## ε1-Cu3Ge (Pmmn)
PBEsol results
calculated band gap: 0.00 eV

## TiGeO4 (Cmmm, no. 65)
r²SCAN results
calculated band gap: 1.68 eV